Calculated properties

HSE06, without spin-orbit coupling gives ErAlO$_3$ perovskite (remark: 4f levels left out) a calculated absorber band gap in the cell of 7.77 eV.